First-principles data

Mo$_3$Ni in Pm$\bar{3}$m by DFT (PBEsol) → lowest zone-center optical phonon frequency (negative if imaginary) 190.2 cm⁻¹, EPC constant λ 0.580, electron mean free path (EMFP) at 300 K 5.672 nm